Calculated properties

r2SCAN+rVV10 run on rhombohedral silver antimony telluride finished: cell volume (hexagonal axes, 12 atoms) = 333.6 Å³, volume per atom = 27.80 Å³
DFT-PBE run on ZrAlN2 [P-3m1] finished: cell volume V (4 atoms) = 42.40 Å³, volume per atom = 10.60 Å³
DFT (LDA) run on ScHf2NbO8 [Cmm2] finished: volume of the conventional unit cell = 283.3 Å³, number of atoms in the cell = 24
HSE03 run on In [Im-3m] finished: unit cell volume = 54.31 Å³, number of atoms in the cell = 2, volume per atom = 27.15 Å³